Computed values

formula & symmetry & case & theory & result \\
\hline
ScYSe$_{3}$ & R3, #146 & at 300 K & r²SCAN+rVV10 & 50% quantile of the κ$_{L}$-weighted phonon frequency distribution for a 100 nm grain size 50 cm⁻¹; 90% quantile of the κ$_{L}$-weighted phonon frequency distribution for a 100 nm grain size 134 cm⁻¹ \\
CoNiCa$_{2}$N$_{2}$ & P4$_{2}$/mnm, #136 & j: 0.6, double counting: fixed, bands: r2scan, kelvin: 600 & r²SCAN+DMFT at 600 K with J = 0.6 eV and a fixed double counting, paramagnetic & paramagnetic DMFT band gap 0.0 eV; max. long-lived local moment m$_{z}$ (DMFT, PM phase) 0.70 μ_B \\
TiZr$_{4}$Hf$_{2}$ & C2/m, #12 & - & r²SCAN & single-crystal elastic constant C11 162 GPa; single-crystal elastic constant C12 48.6 GPa; single-crystal elastic constant C13 66.3 GPa; single-crystal elastic constant C22 145 GPa; single-crystal elastic constant C23 72.1 GPa; single-crystal elastic constant C33 141 GPa \\
Sm$_{2}$OSeF$_{2}$ & P6$_{3}$/m, #176 & at 300 K & r²SCAN & phonon thermal conductivity in the a direction inside one 100 nm grain 1.4 W/(m·K); single-grain lattice thermal conductivity κ$_{l}$ (b axis, 100 nm grain) 1.4 W/(m·K); lattice thermal conductivity along the c axis within a single 100 nm grain 5.0 W/(m·K) \\
Ag2CoScF7 & Imma & - & r²SCAN+U & EFG tensor eigenvalue V$_{zz}$ for Co -9.96 ×10²¹ V/m²; asymmetry parameter of the electric field gradient at Co 0.01; magnitude of C$_{Q}$(Co) 101 MHz; Co NQR frequency ν$_{NQR}$ (highest line) 21.7 MHz; EFG tensor eigenvalue V$_{zz}$ for Sc 2.90 ×10²¹ V/m²; asymmetry parameter of the electric field gradient at Sc 0.43 \\
LN-type zinc metatitanate & - & conduction electrons & r²SCAN + SOC & thermopower at 300 K for a doping level of 1e+18 cm⁻³ -811 uV/K; thermopower at 300 K for a doping level of 1e+19 cm⁻³ -613 uV/K; thermopower at 300 K for a doping level of 1e+20 cm⁻³ -415 uV/K; thermopower at 300 K for a doping level of 1e+21 cm⁻³ -223 uV/K \\
PtRh$_{2}$Mg$_{6}$ & P-3m1, #164 & - & MS0 & ΔE$_{f}$ -0.47 eV atom⁻¹ \\
AuRhY$_{2}$ & P4/mmm, #123 & - & r²SCAN & bulk modulus K 104 GPa \\